First-principles data

Fe4ULiP4 (space group Cmmm) by DFT (LDA) (remark: doubtful: it includes the strain energy of another functional's geometry) → energy of mixing from UFe2P2 and LiFe2P2 in the I4/mmm structure -9.997 meV/atom